Calculations on orthorhombic Mo5Nb (Cmmm, no. 65) with r2SCAN yield a resistivity × MFP, worst axis of 8.31 ×10⁻¹⁶ Ω m².
Calculations on orthorhombic Ga5Co2Sr (Immm, no. 71) with r2SCAN yield a bulk modulus B of 64 GPa.